DFT results

[r²SCAN] Sr4ZnO5 [Pnma]: cell volume = 650.8 Å³, number of atoms in the cell = 40, volume per atom = 16.27 Å³
[GGA-PBE] WMn2Al [Fm-3m]: cell volume (Z = 4) = 204.8 Å³
[GGA-PBEsol] AgCu6In [P-6m2]: cell volume = 105.5 Å³, number of atoms in the cell = 8
[r²SCAN] Mg2Ru3O8 [C2/m]: cell volume (26 atoms) = 287.0 Å³
[GGA-PBEsol] NaLiCr2F8 [Immm]: cell volume = 284.0 Å³, number of atoms in the cell = 24
[r²SCAN] Nb3V2W3 [Immm]: cell volume = 256.2 Å³, number of atoms in the cell = 16
[r²SCAN] RhSbTe [P213]: cell volume (Z = 4) = 268.1 Å³
[LDA] Ga3BNSb3 [Cm]: cell volume = 336.4 Å³, number of formula units Z = 2
[r²SCAN] MgAg5 [Cmmm]: cell volume = 208.6 Å³, number of atoms in the cell = 12
[r2SCAN+rVV10] BaAu2Br8 [I422]: cell volume = 723.8 Å³, number of formula units Z = 2
[r²SCAN] Ca3Sb2P [P63]: cell volume = 358.9 Å³, number of atoms in the cell = 12
[r2SCAN+rVV10] CuAu-ordered CuAlS2: cell volume (Z = 1) = 72.60 Å³, volume per atom = 18.15 Å³
[r²SCAN] La3Ag2 [Fmmm]: cell volume (Z = 4) = 591.5 Å³, volume per atom = 29.57 Å³
[r²SCAN] GaAl3Sb3As [Pmm2]: cell volume = 221.2 Å³, number of atoms in the cell = 8
[HISS+SOC] La2GaGe [Fm-3m]: cell volume = 427.6 Å³, number of atoms in the cell = 16
[r²SCAN] Sc9Al3N2 [P4/mmm]: cell volume (14 atoms) = 258.7 Å³, volume per atom = 18.48 Å³